| formula | space group | theory | volume of the conventional unit cell [Å³] | number of formula units Z |
|---|---|---|---|---|
| TiNb2WN4 | P3m1 | r2SCAN | 83.13 | 1 |